| Formula | Method | Remark | out-of-plane static permittivity of the film's bulk crystal | Bulk high-frequency dielectric constant of the film material along the film normal |
|---|---|---|---|---|
| P41212 SiO2(001) on Im-3m Nb(100) | r2SCAN+rVV10 | this method missed its lab check | 3.85 | 2.24 |
| Pm-3m LaAlO3(110), distorted by relaxation, on P42/mnm RuO2(100) | r2SCAN+rVV10 | this method missed its lab check | 29.5 | 4.48 |